First-principles data

SOGGA11 run on NiCo4Ga3 (P4/mmm) (remark: doubtful; another spin order may be lower) finished: magnetic moment = 2.30 μB per formula unit